Computed values

At the r2SCAN level, scrutinyite (plumbic oxide) shows an a-axis CTE at 300 K of 8.6 ppm/K, a linear thermal expansion coefficient αb at 300 K of 6.3 ppm/K and a lattice thermal expansion coefficient (1/c)(dc/dT) at 300 K of 5.2 ppm/K. In experiments on PbO2 (P42/mnm), the linear thermal expansion coefficient is 9.3 10⁻⁶/K (along c, 300 K). In experiments on PbO2 (rutile, P42/mnm), the linear thermal expansion coefficient is 8.4 10⁻⁶/K (in the basal plane, 298 K).